K4ZnP2 (space group R-3m) | derived from r²SCAN and from AFQMC on cohesion (with the RPA's size correction) | AFQMC cohesive energy density: 0.0628 eV/Å³